Simulation summary

## Fe2Co2Pd4AsP3 (Fmm2)
BLYP results
remark: doubtful: it includes the strain energy of another functional's geometry
enthalpy of mixing ΔH_mix from the P-4m2 end members FeCoPd2P2 and FeCoPd2As2: 14.63 meV/atom